{"formula": "AgZn3GaS5", "sg": "P1", "case": "Pm on Ag's site, site 1a at 0 0 0, in the growth that favours it most", "xc": "r2SCAN with HSE06 band edges", "remark": "further charges may be stable", "ΔEf(q = +2) with the Fermi energy at the VBM [eV]": -0.81, "ΔEf(q = +1) with the Fermi energy at the VBM [eV]": 1.42, "ΔEf(q = 0) with the Fermi energy at the VBM [eV]": 3.75}
{"formula": "Br7 Cs2 Ge2 Rb1", "sg": "C2/m", "case": "thulium on the germanium site, assuming phase equilibrium with the bulk decomposition products", "xc": "r2SCAN+rVV10 with HSE06 band edges", "ΔEf(q = +1) with the Fermi energy at the VBM [eV]": 0.32, "ΔEf(q = 0) with the Fermi energy at the VBM [eV]": 2.07, "ΔEf(q = -1) with the Fermi energy at the VBM [eV]": 4.35}
{"formula": "Ba2 Hf3 O8", "sg": "C2/m", "case": "vacancy on the hafnium sublattice, 4h site at (0, 0.26, 0.5), under the most favorable growth conditions for the defect", "xc": "r2SCAN with HSE06 band edges", "remark": "further charges may be stable", "ΔEf(q = +4) with the Fermi energy at the VBM [eV]": 2.44, "ΔEf(q = +3) with the Fermi energy at the VBM [eV]": 2.32, "ΔEf(q = +2) with the Fermi energy at the VBM [eV]": 3.17, "ΔEf(q = +1) with the Fermi energy at the VBM [eV]": 4.06, "ΔEf(q = 0) with the Fermi energy at the VBM [eV]": 5.55, "ΔEf(q = -1) with the Fermi energy at the VBM [eV]": 7.19}
{"formula": "Mg3CdTe4", "sg": "P-4m2", "case": "Cd on Te's site, site 2g at 0 0.5 0.63, in the growth that favours it most", "xc": "r2SCAN+rVV10 with HSE06 band edges", "ΔEf(q = +2) with the Fermi energy at the VBM [eV]": 0.00, "ΔEf(q = +1) with the Fermi energy at the VBM [eV]": 1.26, "ΔEf(q = 0) with the Fermi energy at the VBM [eV]": 2.64, "ΔEf(q = -1) with the Fermi energy at the VBM [eV]": 4.92, "ΔEf(q = -2) with the Fermi energy at the VBM [eV]": 7.69, "ΔEf(q = -3) with the Fermi energy at the VBM [eV]": 11.27}